{"compound": "Ti3IrRhIn3", "space_group": "P-6", "system": "neutral Rh-on-In antisite, 24-atom cell", "method": "PBEsol", "density of states within about 0.4 eV of the Fermi level [states/eV per atom]": 0.684}